Computed values

* LuO3Sb (Pnma): DFT-r2SCAN unit cell volume (Z = 4) 282.2 Å³
* PRhS (Pca2_1): DFT-PBE cell volume V 183.7 Å³, number of atoms in the cell 12
* CrSe3Si (R-3): r2SCAN+rVV10 unit cell volume (hexagonal axes) 660.3 Å³, number of atoms in the cell 30
* In2Ga2Sb3As (R3m): DFT-PBEsol conventional cell volume (hexagonal axes) 719.5 Å³, number of formula units Z 3, volume per atom 29.98 Å³
* CuNiTe (P4/nmm): MACE-MPA-0 (machine-learned potential) conventional cell volume (Z = 2) 97.48 Å³
* Br4CsHgTl (P2_1/m): r2SCAN+rVV10 unit cell volume (14 atoms) 495.9 Å³
* AuInO2 (P4mm): PBE+D3(BJ) volume of the unit cell 59.97 Å³, number of atoms in the cell 4
* frankdicksonite (BaF2): optB88-vdW unit cell volume 245.7 Å³, number of atoms in the cell 12
* MoNi2Rh (P4/mmm): DFT-HSE06 conventional cell volume 49.55 Å³, number of atoms in the cell 4
* Ag2S3SeSiSr (P1): PET-OMAD-S (machine-learned potential) unit-cell volume 174.9 Å³, number of atoms in the cell 8
* Se3Sr4Te (P4/mmm): DFT (LDA) cell volume 242.3 Å³, number of formula units Z 1
* GeMg4Si (R-3m): DFT-r2SCAN unit-cell volume (hexagonal axes) 384.5 Å³, number of atoms in the cell 18, volume per atom 21.36 Å³
* Ti3Cu2 (I4/mmm): HSE12s+SOC volume of the conventional unit cell 149.2 Å³, number of atoms in the cell 10
* ZrOs (Pm-3m): DFT-PBE volume of the unit cell (Z = 1) 35.35 Å³, volume per atom 17.67 Å³
* AlB2N4Sc (P3m1): DFT (LDA) cell volume V 69.96 Å³, number of formula units Z 1
* Ga2Ge2Te5 (P-3m1): DFT (LDA) unit cell volume 231.9 Å³, number of formula units Z 1
* CsCl-type RuZr: revPBE unit cell volume 35.40 Å³, number of formula units Z 1
* S2Se (C2): HSE06+D3 unit cell volume (Z = 2) 147.2 Å³
* Bi12Ca2Se21 (R-3): r2SCAN+rVV10 unit-cell volume (hexagonal axes) 3007 Å³, number of formula units Z 3
* AsLiO4Sr (Pna2_1): DFT-r2SCAN cell volume V (28 atoms) 393.1 Å³
* AgRh7 (R-3m): SevenNet-l3i5 (machine-learned potential) unit cell volume (hexagonal axes, Z = 3) 352.5 Å³, volume per atom 14.69 Å³
* B3C3Ce (Pm-3n): DFT-r2SCAN cell volume V 116.8 Å³, number of formula units Z 2
* AsGa3InSb3 (Cm): DFT-PBEsol cell volume (16 atoms) 363.7 Å³
* HfAgSi (P-6m2): DFT-r2SCAN unit cell volume (Z = 1) 51.10 Å³